DFT results

crystal, space group, theory, result
C13H12MnN8, P-1, r2SCAN+rVV10, maximum sphere-projected spin moment 4.09 μB
CrZrSbO₆, "P4₂nm, tetragonal", r2SCAN+U, maximum sphere-projected spin moment 2.46 μB; E(best non-AM order) − E(best AM order) -1.0 meV per magnetic atom
RbCuFe₂Cl₈, "C2/m, monoclinic", r2SCAN+U+rVV10, maximum sphere-projected spin moment 3.84 μB